Simulation summary

PET-OMAD-S (machine-learned potential) run on MgIn2Se4 (space group #111) finished: volume of the conventional unit cell = 194.7 Å³, number of formula units Z = 1, volume per atom = 27.82 Å³
HISS run on YbPd3B (space group #221) finished: volume of the conventional unit cell = 78.60 Å³, number of formula units Z = 1
DFT-HSE06 run on SnZnHg2S4 (space group #111) finished: volume of the conventional unit cell (Z = 1) = 208.4 Å³, volume per atom = 26.05 Å³
DFT-r2SCAN run on LaHfPt (space group #139) finished: volume of the conventional unit cell (Z = 4) = 301.8 Å³